Calculated properties

YNi4As2 (P42/mnm) by r2SCAN meta-GGA => zero point swelling 0.51 % of volume, volume at 300 K 14.05 Å³/atom, density at 300 K 7.99 g/cm³, static bulk modulus 158 GPa, bulk modulus at 0 K 155 GPa, bulk modulus at 300 K 150 GPa
TiGeSi (C2/c) by r2SCAN meta-GGA => zero point swelling 0.60 % of volume, volume at 300 K 15.08 Å³/atom, density at 300 K 5.45 g/cm³, static bulk modulus 132 GPa, bulk modulus at 0 K 129 GPa, bulk modulus at 300 K 126 GPa